formula & symmetry & system & method & remark & result \\
\hline
Ta2AlW6Ti3 & Imm2 & - & EAM (force field) & - & B$_{0}$ 206 GPa \\
TiPdCu$_{2}$ & Pmmn, no. 59 & - & r²SCAN & - & 3d-projected local density of states at the Fermi level per eV per titanium atom 1.21; 4d-projected local density of states at the Fermi level per eV per palladium atom 0.16; 3d-projected local density of states at the Fermi level per eV per copper atom 0.14 \\
Y$_{2}$Pd$_{2}$Ge & Immm, no. 71 & on the lattice of La2Pd2Ge & HSE & - & electronic DOS in a window of about ±0.2 eV centered on the Fermi energy 0.372 states/eV per atom \\
thortveitite-type Mn$_{2}$V$_{2}$O$_{7}$ & - & - & r2SCAN+U & - & V$_{zz}$(Mn) 2.65 ×10²¹ V/m²; EFG asymmetry (Mn) 0.33; magnitude of the Mn quadrupole coupling constant 21.1 MHz; highest ν$_{NQR}$(Mn) 6.21 MHz; V$_{zz}$(V) 6.77 ×10²¹ V/m²; EFG asymmetry (V) 0.16 \\
EuZn2Si2O7 & Cmcm & - & r²SCAN & - & distance between the nearest silicon and oxygen atoms 1.61 Å; distance between the nearest zinc and oxygen atoms 1.94 Å; distance between the nearest europium and oxygen atoms 2.50 Å \\
ThPtGa & P-62m, no. 189 & - & r²SCAN & - & B$_{0}$ 129 GPa \\
MgBeSe$_{2}$ & Cm, no. 8 & CB electrons & HSE06 + SOC & - & peak relaxation-time-normalized power factor at room temperature 9.4 ×10¹⁰ W/(m K² s); peak relaxation-time-normalized power factor at 600 K 27 ×10¹⁰ W/(m K² s); peak relaxation-time-normalized power factor at 900 K 46 ×10¹⁰ W/(m K² s) \\
orthorhombic Co$_5$NdP$_3$ & Pnma & - & r²SCAN & - & 5d-projected local density of states at the Fermi level per eV per neodymium atom 0.22; 3d-projected local density of states at the Fermi level per eV per cobalt atom 0.32; 3p-projected local density of states at the Fermi level per eV per phosphorus atom 0.089 \\
Cs$_{2}$Cu$_{3}$Se$_{4}$ & Fmmm, no. 69 & - & r²SCAN & - & site magnetic moment (max.) 0.31 Bohr magnetons; μ_0M_s 0.00 T; FM stabilisation energy against the most favourable competing order -14 meV per magnetic atom \\
SrAg & Pnma, no. 62 & - & r²SCAN & - & fraction of daylight transmitted by a 10-nm-thick film 46 %; hyperbolic bandwidth 0.00 eV; avg. Im ε$_{inter}$ for λ from 800 to 2500 nm 32 \\
La3BiO3 & C2/m & holes & HSE06 + SOC & - & peak relaxation-time-normalized power factor at room temperature 16 ×10¹⁰ W/(m K² s); peak relaxation-time-normalized power factor at 600 K 41 ×10¹⁰ W/(m K² s); peak relaxation-time-normalized power factor at 900 K 59 ×10¹⁰ W/(m K² s) \\
La$_{5}$RuSn$_{2}$ & Pbam, no. 55 & - & PET-OMat-S (machine-learned potential) & - & lowest ω$_{opt}$(Γ) (< 0 if imaginary) 39.15 cm^-1 \\
MgZrTi$_{3}$S$_{8}$ & R-3m, no. 166 & - & HSE & - & largest sphere-integrated Ti moment magnitude 0.66 Bohr magnetons \\
C10H2F4O2S & P-1 & - & r2SCAN+rVV10 & doubtful & hole effective mass m$_{h}$* harmonically averaged over directions 7.735 m_0 \\
Sc2S3 & Fddd & -0.8% uniaxial strain along [001] & GGA-PBEsol & - & hole effective mass m$_{h}$* harmonically averaged over directions 0.399 m_0; E$_{strain}$ 0.449 meV/atom; uniaxial stress (+ tensile, − compressive) -0.879 GPa \\
Fm-3m Xe(110) on Fd-3m ZnGa2O4(110) & - & - & r2SCAN+rVV10 with HSE06 band edges & - & valence-band offset (Xe minus ZnGa$_{2}$O$_{4}$) -0.0465 eV; conduction-band offset (Xe minus ZnGa$_{2}$O$_{4}$) 2.50 eV \\